Simulation summary

AgBiF4 in I41md by DFT-r2SCAN -> volume of the unit cell 438.2 Å³, number of atoms in the cell 24, volume per atom 18.26 Å³
CaCs<sub>2</sub>Cl<sub>4</sub> in I4/mmm by DFT (LDA) -> volume of the unit cell (14 atoms) 452.3 Å³, volume per atom 32.31 Å³
CdPd in Pmma by vdW-DF3-opt1 -> volume of the unit cell 66.87 Å³, number of atoms in the cell 4
gadolinia in P6/mmm by DFT-PBE -> volume of the unit cell (Z = 1) 99.12 Å³